Compound, Symmetry, Method, Result
Ge3Hf3N8, "R3, no. 146", PET-OMAD-S (machine-learned potential), "cell volume V (hexagonal axes, 42 atoms) 554.6 Å³"
Ga6In2TeSe7, "P3m1, no. 156", DFT-LDA, unit cell volume (16 atoms) 408.4 Å³
GeSi4C5, "Cm, no. 8", DFT (PBE), unit-cell volume 216.4 Å³; number of formula units Z 2
Cr3CoMg2S8, "R-3m, no. 166", r2SCAN meta-GGA, unit-cell volume (hexagonal axes) 768.2 Å³; number of formula units Z 3